Calculations on BaBeS2 [I-42d] with DFT (r2SCAN) yield a volume of the conventional unit cell of 352.3 Å³, a number of atoms in the cell of 16 and a volume per atom of 22.02 Å³.

With SevenNet-0 (machine-learned potential), we obtain for SnSi$_{2}$ [P3m1, No. 156] a volume of the conventional unit cell (Z = 2) of 148.6 Å³.

With DFT (r2SCAN), we obtain for MgNi$_{2}$Si$_{2}$ [I4/mmm, No. 139] a volume of the conventional unit cell (Z = 2) of 138.4 Å³ and a volume per atom of 13.84 Å³.

Calculations on wurtzite SiGe [P6$_{3}$mc, No. 186] with Tersoff (force field) yield a volume of the conventional unit cell of 85.09 Å³ and a number of formula units Z of 2.

With GFN1-xTB (tight binding), we obtain for AlB3N3P [Imm2] a volume of the conventional unit cell (16 atoms) of 178.0 Å³.

With DFT (PBEsol), we obtain for Be$_{3}$CdSe$_{4}$ [P-43m, No. 215] a volume of the conventional unit cell of 156.3 Å³ and a number of atoms in the cell of 8.

With DFT (r2SCAN), we obtain for Sr$_{2}$NiPtO$_{6}$ [C2/m, No. 12] a volume of the conventional unit cell of 242.0 Å³ and a number of atoms in the cell of 20.

With DFT (PBEsol), we obtain for Rb$_{2}$NiF$_{6}$ [Fm-3m, No. 225] a volume of the conventional unit cell of 596.9 Å³, a number of formula units Z of 4 and a volume per atom of 16.58 Å³.

Calculations on ordered Cd$_{0.625}$Zn$_{0.375}$Te [Cm, No. 8] with Stillinger-Weber (force field) yield a volume of the conventional unit cell of 1017 Å³ and a number of atoms in the cell of 32.

Calculations on HfVAl$_{2}$N$_{2}$ [Amm2, No. 38] with hybrid DFT (HSE06) yield a volume of the conventional unit cell (12 atoms) of 147.2 Å³ and a volume per atom of 12.27 Å³.

With PET-OMAD-S (machine-learned potential), we obtain for Sc$_{4}$RuIr$_{3}$ [Im-3m, No. 229] a volume of the conventional unit cell of 257.1 Å³ and a number of formula units Z of 2.

Calculations on Au$_{4}$BSi [C2/m, No. 12] with hybrid DFT (HSE06) yield a volume of the conventional unit cell (Z = 2) of 203.8 Å³.

Calculations on YCl$_{3}$ [Pmmn, No. 59] with MACE-MPA-0+D3(BJ) (machine-learned potential) yield a volume of the conventional unit cell (Z = 2) of 216.5 Å³.

Calculations on Sn$_{4}$Hg$_{2}$Se$_{3}$Te$_{3}$ [Pm, No. 6] with hybrid DFT (HSE06) yield a volume of the conventional unit cell of 373.6 Å³ and a number of atoms in the cell of 12.

Calculations on Ag$_{2}$CeN$_{2}$ [P-3m1, No. 164] with r²SCAN-L yield a volume of the conventional unit cell of 76.69 Å³ and a number of atoms in the cell of 5.

Calculations on ordered In$_{0.25}$Al$_{0.75}$N [P2$_{1}$, No. 4] with DFT (r2SCAN) yield a volume of the conventional unit cell of 552.5 Å³, a number of atoms in the cell of 48 and a volume per atom of 11.51 Å³.

Calculations on Cs2KZnH5 [I4/mcm] with r²SCAN+rVV10 yield a volume of the conventional unit cell of 760.7 Å³ and a number of atoms in the cell of 36.

With r²SCANh, we obtain for Ag$_{16}$HgZn$_{7}$Si$_{8}$Se$_{32}$ [I-4, No. 82] a volume of the conventional unit cell of 3113 Å³, a number of atoms in the cell of 128 and a volume per atom of 24.32 Å³.

Calculations on La$_{4}$BiTe$_{3}$ [I4/mmm, No. 139] with r²SCAN+rVV10 yield a volume of the conventional unit cell (16 atoms) of 550.2 Å³.

With optB88-vdW, we obtain for AlB2-type MnB2 [P6/mmm] a volume of the conventional unit cell of 23.11 Å³, a number of atoms in the cell of 3 and a volume per atom of 7.703 Å³.

With MACE-MPA-0 (machine-learned potential), we obtain for Ga$_{2}$NAs [P3m1, No. 156] a volume of the conventional unit cell of 138.5 Å³, a number of atoms in the cell of 8 and a volume per atom of 17.31 Å³.

With CHGNet 0.3.0 (machine-learned potential), we obtain for Au [Fm-3m] a volume of the conventional unit cell (4 atoms) of 72.60 Å³.

Calculations on BaSiTe$_{3}$ [C2/m, No. 12] with DFT (r2SCAN) yield a volume of the conventional unit cell of 733.3 Å³, a number of formula units Z of 4 and a volume per atom of 36.66 Å³.

With DFT (PBEsol), we obtain for Sr3CaAu2Sb2 [P-4m2] a volume of the conventional unit cell of 226.8 Å³ and a number of atoms in the cell of 8.